{"formula": "BiTlF6", "sg": "Fm-3m", "case": "uniaxial strain ε = -1.2% along [001]", "xc": "r2SCAN", "CBM effective mass [m_e]": 0.43}
{"formula": "Ba2Bi2O2Se3", "sg": "C2/m", "xc": "r2SCAN+rVV10 and r2SCAN", "vibrational frequency with the highest IR intensity [cm-1]": 504, "intensity of the strongest IR band [km/mol]": 1619, "total intensity of the IR-active modes [km/mol]": 5306, "frequency of the highest polar LO mode [cm-1]": 569}
{"formula": "Li5AgSe3", "sg": "C2/c", "xc": "r2SCAN", "electron DOS mass m_de [m_e]": 0.27, "electron effective density of states (Nc) at 300 K [cm^-3]": 3.4e+18, "energy difference between the first and second conduction bands [eV]": 0.56, "m_h [m_e]": 0.81, "m_dh* [m_e]": 1.4, "valence band effective density of states N_v at 300 K [cm^-3]": 4.2e+19}
{"formula": "In2(CN2)3", "sg": "R-3c", "xc": "Boltzmann equation in r2SCAN", "off-diagonal fraction κ_OD/κ_L at 300 K (BTE, r2SCAN) [%]": 9.45, "ratio of the largest to the smallest principal lattice thermal conductivity at 300 K calculated with r2SCAN": 1.93, "minimum over directions of the r2SCAN lattice thermal conductivity (LTC) at 300 K [W/m-K]": 3.41, "mean fractional phonon linewidth ⟨Γ/ω⟩ at T = 300 K from r²SCAN [%]": 2.5, "Tr(κ_L)/3 at 300 K from DFT (r2SCAN) and the Boltzmann transport equation [W/m-K]": 4.47}
{"formula": "Sr10(PO4)6S", "sg": "P-3", "case": "at 300 K", "xc": "r2SCAN", "cubic anharmonic force as a percentage of the harmonic force at classical thermal displacements": 14}
{"formula": "InAl5GaP4Sb3", "sg": "Cm", "xc": "PBEsol", "volume per atom [A^3/atom]": 24}
{"formula": "alpha-MnSe", "sg": "Fm-3m", "case": "at T = 300 K", "xc": "r2SCAN", "phonon thermal conductivity (κ_ph) [W/m-K]": 4.7, "lattice thermal conductivity without isotope scattering [W/m-K]": 4.8, "κ_lat (grain size 100 nm) [W/m-K]": 3.3, "lattice thermal diffusivity α_L [mm²/s]": 2.4, "C_V/V [MJ/(m³ K)]": 2.01, "anharmonic phonon linewidth as a percentage of phonon frequency (weighted by heat capacity)": 3.7}
{"formula": "YBiO3", "sg": "R-3", "xc": "PBEsol", "volume per atom [A^3/atom]": 15}
{"formula": "Rb4ScU3S8", "sg": "R-3m", "xc": "r2SCAN+rVV10", "average Rb Bader charge [e]": 0.79, "average Sc Bader charge [e]": 1.85, "average U Bader charge [e]": 1.92, "average S Bader charge [e]": -1.34}
{"formula": "Al2PBi", "sg": "I-42d", "xc": "PBEsol on HSE06 bands + spin-orbit coupling", "out-of-plane (c-axis) hole mobility at 300 K [cm²/Vs]": 473.3, "longitudinal hole mobility μ_h (along the stress, T = 300 K) [cm²/Vs]": 473.3}
{"formula": "ZnSb2O6(101) [P42/mnm]/BeS(110) [F-43m] stack", "xc": "r2SCAN+rVV10 with HSE06 band edges", "valence band offset of ZnSb2O6 with respect to BeS [eV]": -1.95, "conduction band offset of ZnSb2O6 with respect to BeS [eV]": -3.22}
{"formula": "CaB2GeO6", "sg": "R-3", "xc": "PBEsol", "remark": "doubtful", "directional harmonic mean hole mass ⟨1/m_h*⟩⁻¹ [m_e]": 3.143}
{"formula": "Fe5CoAl3Si3", "sg": "Imm2", "xc": "PBEsol", "formation energy per atom [eV/atom]": -0.6}
{"formula": "AgMnP2O7", "sg": "P21/c", "xc": "r2SCAN+U", "electron DOS mass m_de [m_e]": 4.1, "electron effective density of states (Nc) at 300 K [cm^-3]": 2.1e+20, "gap to the next-higher conduction band in the same spin channel [eV]": 0.00, "energy of the opposite-spin conduction band minimum above the CBM [eV]": 2.24, "m_h [m_e]": 4.1, "m_dh* [m_e]": 4.2}
{"formula": "ScSe2", "sg": "C2/m", "case": "N on Se's site, site 4i at 0.19 0 0.72, in the growth that favours it most", "xc": "r2SCAN with HSE06 band edges", "remark": "further charges may be stable", "E_f(q = -1, E_F = E_VBM) [eV]": 2.76}
{"formula": "AuIn3P2Se2", "sg": "P-4m2", "case": "at the lattice parameters of AgIn3P2Se2", "xc": "PBEsol", "remark": "without LO-TO splitting", "highest-frequency Γ mode without LO–TO splitting [cm-1]": 314}
{"formula": "TiTe4", "sg": "P4/mcc", "xc": "PBEsol + spin-orbit coupling", "phonon energy at 50% accumulation of the 77 K electrical resistivity [meV]": 8.7}
{"formula": "LaAl4", "sg": "Immm", "case": "Hf substituting for La, 1 in 5", "xc": "PBEsol", "substitution energy [eV]": 2.4}
{"formula": "Pd2In3", "sg": "P-3m1", "xc": "HSE06", "average DOS within approximately ±0.2 eV of the Fermi level [states/eV per atom]": 0.246}
{"formula": "HfTa3CN3", "sg": "P3m1", "xc": "HSE06", "remark": "doubtful: it includes the strain energy of another functional's geometry", "formation energy per atom [eV/atom]": -1.2}
{"formula": "BaCuCrTe3", "sg": "P21/m", "xc": "r2SCAN+rVV10", "energy offset ΔE to the next same-spin valence band [eV]": 0.03}
{"formula": "SrPdSb", "sg": "P63/mmc", "xc": "AM05", "average DOS within approximately ±0.4 eV of the Fermi level [states/eV per atom]": 0.695}
{"formula": "RbBiO2", "sg": "C2/c", "xc": "r2SCAN", "rms displacement of O along one axis at 0 K [pm]": 6.5, "rms displacement of O along one axis at 300 K [pm]": 13.1, "rms displacement of Rb along one axis at 0 K [pm]": 5.1, "rms displacement of Rb along one axis at 300 K [pm]": 13.3, "rms displacement of Bi along one axis at 0 K [pm]": 3.6, "rms displacement of Bi along one axis at 300 K [pm]": 11.5}
{"formula": "Ca4PdGe3", "sg": "Pmm2", "xc": "r2SCAN", "DOS at E_F [per eV per atom]": 0.56}